DFT results

Q: What does r2SCAN shifted to the HSE06 gap give for Cs$_{2}$Ca(SeO$_{3}$)$_{2}$ (R-3m)?
A: The direct absorption edge (α = 1 μm⁻¹) is 5.97 eV, the calculated optical absorption onset relative to E$_{g}$ is 0.10 eV, the direct absorption edge (α = 10 μm⁻¹) is 5.98 eV, the 589 nm absorption coefficient due to k-conserving transitions is 0.00 per μm and the ideal solar conversion efficiency of a 0.5 micron thick PV cell without phonon-assisted absorption is 0.0 %.

Task: estimate the r2SCAN shifted to the HSE06 gap result for KAc$_{2}$(IO$_{6}$)(O$_{2}$) (P2/m).
Answer: direct absorption edge (α = 1 μm⁻¹) 4.16 eV, calculated optical absorption onset relative to E$_{g}$ 0.40 eV, direct absorption edge (α = 10 μm⁻¹) 5.35 eV, 589 nm absorption coefficient due to k-conserving transitions 0.00 per μm and ideal solar conversion efficiency of a 0.5 micron thick PV cell without phonon-assisted absorption 0.0 %

Q: What does r2SCAN shifted to the HSE06 gap give for Ba$_{2}$Mn$_{2}$OSe$_{2}$F$_{2}$ (I4/mmm)?
A: The direct absorption edge (α = 1 μm⁻¹) is 3.42 eV, the calculated optical absorption onset relative to E$_{g}$ is 0.76 eV, the direct absorption edge (α = 10 μm⁻¹) is 3.62 eV, the 589 nm absorption coefficient due to k-conserving transitions is 0.00 per μm and the ideal solar conversion efficiency of a 0.5 micron thick PV cell without phonon-assisted absorption is 1.2 %.

Q: What does r2SCAN shifted to the HSE06 gap give for Li2PbUO6 (R3)?
A: The direct absorption edge (α = 1 μm⁻¹) is 3.20 eV, the calculated optical absorption onset relative to E$_{g}$ is 0.36 eV, the direct absorption edge (α = 10 μm⁻¹) is 3.71 eV, the 589 nm absorption coefficient due to k-conserving transitions is 0.00 per μm and the ideal solar conversion efficiency of a 0.5 micron thick PV cell without phonon-assisted absorption is 2.4 %.

Q: What does r2SCAN+rVV10 shifted to the HSE06 gap give for La$_{3}$AsS$_{5}$Br$_{2}$ (Cc)?
A: The direct absorption edge (α = 1 μm⁻¹) is 3.34 eV, the calculated optical absorption onset relative to E$_{g}$ is 0.24 eV, the direct absorption edge (α = 10 μm⁻¹) is 3.80 eV, the 589 nm absorption coefficient due to k-conserving transitions is 0.00 per μm and the ideal solar conversion efficiency of a 0.5 micron thick PV cell without phonon-assisted absorption is 1.9 %.

Q: What does r2SCAN+rVV10 shifted to the HSE06 gap give for C$_{16}$H$_{8}$F$_{6}$ (C2/c)?
A: The direct absorption edge (α = 1 μm⁻¹) is 4.06 eV, the calculated optical absorption onset relative to E$_{g}$ is 0.00 eV, the direct absorption edge (α = 10 μm⁻¹) is 4.19 eV, the 589 nm absorption coefficient due to k-conserving transitions is 0.00 per μm and the ideal solar conversion efficiency of a 0.5 micron thick PV cell without phonon-assisted absorption is 0.0 %.

Task: estimate the r2SCAN shifted to the HSE06 gap+SOC result for C$_{2}$HN$_{3}$PbS (Pbca).
Answer: direct absorption edge (α = 1 μm⁻¹) 2.77 eV, calculated optical absorption onset relative to E$_{g}$ 0.00 eV, direct absorption edge (α = 10 μm⁻¹) 3.44 eV, 589 nm absorption coefficient due to k-conserving transitions 0.00 per μm and ideal solar conversion efficiency of a 0.5 micron thick PV cell without phonon-assisted absorption 7.4 %

Task: estimate the r2SCAN+rVV10 shifted to the HSE06 gap result for C$_{15}$H$_{18}$O$_{4}$S (P-1).
Answer: direct absorption edge (α = 1 μm⁻¹) 5.06 eV, calculated optical absorption onset relative to E$_{g}$ 0.01 eV, direct absorption edge (α = 10 μm⁻¹) 5.13 eV, 589 nm absorption coefficient due to k-conserving transitions 0.00 per μm and ideal solar conversion efficiency of a 0.5 micron thick PV cell without phonon-assisted absorption 0.0 %

Q: What does r2SCAN+rVV10 shifted to the HSE06 gap give for C6H13O3P (P21/m)?
A: The direct absorption edge (α = 1 μm⁻¹) is 7.96 eV, the calculated optical absorption onset relative to E$_{g}$ is 0.56 eV, the direct absorption edge (α = 10 μm⁻¹) is 8.67 eV, the 589 nm absorption coefficient due to k-conserving transitions is 0.00 per μm and the ideal solar conversion efficiency of a 0.5 micron thick PV cell without phonon-assisted absorption is 0.0 %.

Q: What does r2SCAN+rVV10 shifted to the HSE06 gap give for TlSrPS$_{4}$ (Pnma)?
A: The direct absorption edge (α = 1 μm⁻¹) is 3.36 eV, the calculated optical absorption onset relative to E$_{g}$ is 0.50 eV, the direct absorption edge (α = 10 μm⁻¹) is 4.05 eV, the 589 nm absorption coefficient due to k-conserving transitions is 0.00 per μm and the ideal solar conversion efficiency of a 0.5 micron thick PV cell without phonon-assisted absorption is 2.2 %.

Task: estimate the r2SCAN shifted to the HSE06 gap result for Sm$_{2}$OSeF$_{2}$ (P6$_{3}$/m) (remark: 4f levels left out).
Answer: direct absorption edge (α = 1 μm⁻¹) 3.93 eV, calculated optical absorption onset relative to E$_{g}$ 0.20 eV, direct absorption edge (α = 10 μm⁻¹) 4.39 eV, 589 nm absorption coefficient due to k-conserving transitions 0.00 per μm and ideal solar conversion efficiency of a 0.5 micron thick PV cell without phonon-assisted absorption 0.1 %

Q: What does r2SCAN+U shifted to the HSE06 gap give for VSe$_{2}$O$_{6}$ (P4cc)?
A: The direct absorption edge (α = 1 μm⁻¹) is 4.37 eV, the calculated optical absorption onset relative to E$_{g}$ is 1.00 eV, the direct absorption edge (α = 10 μm⁻¹) is 5.17 eV, the 589 nm absorption coefficient due to k-conserving transitions is 0.00 per μm and the ideal solar conversion efficiency of a 0.5 micron thick PV cell without phonon-assisted absorption is 0.5 %.

Q: What does r2SCAN+rVV10 shifted to the HSE06 gap give for Na2LiPuI6 (R3)?
A: The direct absorption edge (α = 1 μm⁻¹) is 3.11 eV, the calculated optical absorption onset relative to E$_{g}$ is 0.38 eV, the direct absorption edge (α = 10 μm⁻¹) is 3.96 eV, the 589 nm absorption coefficient due to k-conserving transitions is 0.00 per μm and the ideal solar conversion efficiency of a 0.5 micron thick PV cell without phonon-assisted absorption is 1.9 %.

Task: estimate the r2SCAN+rVV10 shifted to the HSE06 gap result for C16H14O2 (P21).
Answer: direct absorption edge (α = 1 μm⁻¹) 3.88 eV, calculated optical absorption onset relative to E$_{g}$ 0.00 eV, direct absorption edge (α = 10 μm⁻¹) 3.90 eV, 589 nm absorption coefficient due to k-conserving transitions 0.00 per μm and ideal solar conversion efficiency of a 0.5 micron thick PV cell without phonon-assisted absorption 0.1 %

Q: What does r2SCAN+rVV10 shifted to the HSE06 gap give for BaTeS3 (Pnma)?
A: The direct absorption edge (α = 1 μm⁻¹) is 3.02 eV, the calculated optical absorption onset relative to E$_{g}$ is 0.34 eV, the direct absorption edge (α = 10 μm⁻¹) is 3.20 eV, the 589 nm absorption coefficient due to k-conserving transitions is 0.00 per μm and the ideal solar conversion efficiency of a 0.5 micron thick PV cell without phonon-assisted absorption is 3.9 %.

Q: What does r2SCAN+rVV10 shifted to the HSE06 gap give for Cs$_{4}$OBrF (P2$_{1}$/m)?
A: The direct absorption edge (α = 1 μm⁻¹) is 3.12 eV, the calculated optical absorption onset relative to E$_{g}$ is 0.35 eV, the direct absorption edge (α = 10 μm⁻¹) is 4.00 eV, the 589 nm absorption coefficient due to k-conserving transitions is 0.00 per μm and the ideal solar conversion efficiency of a 0.5 micron thick PV cell without phonon-assisted absorption is 3.5 %.

Task: estimate the r2SCAN+rVV10 shifted to the HSE06 gap result for rubidium tetrathiotungstate (Rb$_{2}$WS$_{4}$) (Pnma).
Answer: direct absorption edge (α = 1 μm⁻¹) 2.90 eV, calculated optical absorption onset relative to E$_{g}$ 0.14 eV, direct absorption edge (α = 10 μm⁻¹) 3.15 eV, 589 nm absorption coefficient due to k-conserving transitions 0.00 per μm and ideal solar conversion efficiency of a 0.5 micron thick PV cell without phonon-assisted absorption 5.8 %

Task: estimate the r2SCAN+rVV10 shifted to the HSE06 gap result for CaHgBr$_{2}$ (R-3m).
Answer: direct absorption edge (α = 1 μm⁻¹) 4.09 eV, calculated optical absorption onset relative to E$_{g}$ 0.34 eV, direct absorption edge (α = 10 μm⁻¹) 4.17 eV, 589 nm absorption coefficient due to k-conserving transitions 0.00 per μm and ideal solar conversion efficiency of a 0.5 micron thick PV cell without phonon-assisted absorption 0.0 %

Q: What does r2SCAN shifted to the HSE06 gap+SOC give for KBaPaO$_{4}$ (I4mm)?
A: The direct absorption edge (α = 1 μm⁻¹) is 5.23 eV, the calculated optical absorption onset relative to E$_{g}$ is 0.53 eV, the direct absorption edge (α = 10 μm⁻¹) is 6.11 eV, the 589 nm absorption coefficient due to k-conserving transitions is 0.00 per μm and the ideal solar conversion efficiency of a 0.5 micron thick PV cell without phonon-assisted absorption is 0.0 %.

Task: estimate the r2SCAN shifted to the HSE06 gap result for GaNb$_{3}$(PO$_{4}$)$_{6}$ (R3).
Answer: direct absorption edge (α = 1 μm⁻¹) 4.63 eV, calculated optical absorption onset relative to E$_{g}$ 0.04 eV, direct absorption edge (α = 10 μm⁻¹) 4.73 eV, 589 nm absorption coefficient due to k-conserving transitions 0.00 per μm and ideal solar conversion efficiency of a 0.5 micron thick PV cell without phonon-assisted absorption 0.0 %

Task: estimate the r2SCAN+rVV10 shifted to the HSE06 gap result for Rb$_{3}$LiS$_{2}$ (Ibam).
Answer: direct absorption edge (α = 1 μm⁻¹) 3.15 eV, calculated optical absorption onset relative to E$_{g}$ 0.15 eV, direct absorption edge (α = 10 μm⁻¹) 3.94 eV, 589 nm absorption coefficient due to k-conserving transitions 0.00 per μm and ideal solar conversion efficiency of a 0.5 micron thick PV cell without phonon-assisted absorption 3.0 %

Task: estimate the r2SCAN+U+rVV10 shifted to the HSE06 gap result for RbLiFe$_{2}$Cl$_{8}$ (C2/m).
Answer: direct absorption edge (α = 1 μm⁻¹) 3.62 eV, calculated optical absorption onset relative to E$_{g}$ 0.09 eV, direct absorption edge (α = 10 μm⁻¹) 3.86 eV, 589 nm absorption coefficient due to k-conserving transitions 0.00 per μm and ideal solar conversion efficiency of a 0.5 micron thick PV cell without phonon-assisted absorption 0.8 %

Task: estimate the r2SCAN+U+rVV10 shifted to the HSE06 gap result for K3MnIn3Br8 (R-3m).
Answer: direct absorption edge (α = 1 μm⁻¹) 3.84 eV, calculated optical absorption onset relative to E$_{g}$ 0.39 eV, direct absorption edge (α = 10 μm⁻¹) 4.20 eV, 589 nm absorption coefficient due to k-conserving transitions 0.00 per μm and ideal solar conversion efficiency of a 0.5 micron thick PV cell without phonon-assisted absorption 0.2 %

Task: estimate the r2SCAN+rVV10 shifted to the HSE06 gap result for NaLaSeS (R3m).
Answer: direct absorption edge (α = 1 μm⁻¹) 3.61 eV, calculated optical absorption onset relative to E$_{g}$ 0.55 eV, direct absorption edge (α = 10 μm⁻¹) 3.63 eV, 589 nm absorption coefficient due to k-conserving transitions 0.00 per μm and ideal solar conversion efficiency of a 0.5 micron thick PV cell without phonon-assisted absorption 0.7 %

Q: What does r2SCAN shifted to the HSE06 gap give for SiO2 (P6322)?
A: The direct absorption edge (α = 1 μm⁻¹) is 9.16 eV, the calculated optical absorption onset relative to E$_{g}$ is 1.85 eV, the direct absorption edge (α = 10 μm⁻¹) is 9.55 eV, the 589 nm absorption coefficient due to k-conserving transitions is 0.00 per μm and the ideal solar conversion efficiency of a 0.5 micron thick PV cell without phonon-assisted absorption is 0.0 %.

Task: estimate the r2SCAN+rVV10 shifted to the HSE06 gap result for CsTb5S8 (C2/m) (remark: 4f levels left out).
Answer: direct absorption edge (α = 1 μm⁻¹) 3.23 eV, calculated optical absorption onset relative to E$_{g}$ 0.25 eV, direct absorption edge (α = 10 μm⁻¹) 3.73 eV, 589 nm absorption coefficient due to k-conserving transitions 0.00 per μm and ideal solar conversion efficiency of a 0.5 micron thick PV cell without phonon-assisted absorption 2.1 %

Q: What does r2SCAN+rVV10 shifted to the HSE06 gap give for C$_{12}$H$_{18}$O$_{7}$ (P-1)?
A: The direct absorption edge (α = 1 μm⁻¹) is 5.56 eV, the calculated optical absorption onset relative to E$_{g}$ is 0.04 eV, the direct absorption edge (α = 10 μm⁻¹) is 7.58 eV, the 589 nm absorption coefficient due to k-conserving transitions is 0.00 per μm and the ideal solar conversion efficiency of a 0.5 micron thick PV cell without phonon-assisted absorption is 0.0 %.

Task: estimate the r2SCAN+rVV10 shifted to the HSE06 gap result for UHCl$_{6}$ (P-1).
Answer: direct absorption edge (α = 1 μm⁻¹) 4.70 eV, calculated optical absorption onset relative to E$_{g}$ 1.14 eV, direct absorption edge (α = 10 μm⁻¹) 4.95 eV, 589 nm absorption coefficient due to k-conserving transitions 0.00 per μm and ideal solar conversion efficiency of a 0.5 micron thick PV cell without phonon-assisted absorption 0.1 %

Task: estimate the r2SCAN shifted to the HSE06 gap result for LiCa$_{3}$RuO$_{6}$ (R-3c).
Answer: direct absorption edge (α = 1 μm⁻¹) 2.85 eV, calculated optical absorption onset relative to E$_{g}$ 0.00 eV, direct absorption edge (α = 10 μm⁻¹) 2.97 eV, 589 nm absorption coefficient due to k-conserving transitions 0.00 per μm and ideal solar conversion efficiency of a 0.5 micron thick PV cell without phonon-assisted absorption 5.6 %

Task: estimate the r2SCAN shifted to the HSE06 gap result for K$_{2}$Li$_{2}$NpO$_{4}$ (C2/m).
Answer: direct absorption edge (α = 1 μm⁻¹) 4.56 eV, calculated optical absorption onset relative to E$_{g}$ 0.98 eV, direct absorption edge (α = 10 μm⁻¹) 4.61 eV, 589 nm absorption coefficient due to k-conserving transitions 0.00 per μm and ideal solar conversion efficiency of a 0.5 micron thick PV cell without phonon-assisted absorption 0.1 %

Task: estimate the r2SCAN shifted to the HSE06 gap result for K3NdSi2O7 (P6_3/mcm) (remark: 4f levels left out).
Answer: direct absorption edge (α = 1 μm⁻¹) 6.14 eV, calculated optical absorption onset relative to E$_{g}$ 1.02 eV, direct absorption edge (α = 10 μm⁻¹) 7.24 eV, 589 nm absorption coefficient due to k-conserving transitions 0.00 per μm and ideal solar conversion efficiency of a 0.5 micron thick PV cell without phonon-assisted absorption 0.0 %

Task: estimate the r2SCAN+rVV10 shifted to the HSE06 gap result for CH$_{5}$FO$_{4}$PSc (P2$_{1}$2$_{1}$2$_{1}$).
Answer: direct absorption edge (α = 1 μm⁻¹) 7.07 eV, calculated optical absorption onset relative to E$_{g}$ 0.05 eV, direct absorption edge (α = 10 μm⁻¹) 7.41 eV, 589 nm absorption coefficient due to k-conserving transitions 0.00 per μm and ideal solar conversion efficiency of a 0.5 micron thick PV cell without phonon-assisted absorption 0.0 %